DFT results

PbClI [P3m1] was studied in vdW-DF-cx, where its unit cell volume (Z = 1) equals 108.4 Å³ and its volume per atom equals 36.15 Å³.

Cs2Al2As2S [C2/m] was studied in r²SCAN+SOC, where its unit cell volume (14 atoms) equals 414.5 Å³.